Calculated properties

With TPSS, we obtain for TiPdSi (P63mc) (remark: doubtful: it includes the strain energy of another functional's geometry) a structural energy difference relative to the Pnma form of 141.7 meV per atom.

With OFR2, we obtain for tetragonal TaRh2 (I41/amd, #141) (remark: doubtful: it includes the strain energy of another functional's geometry) a structural energy difference relative to the Pnma form of -19.12 meV per atom.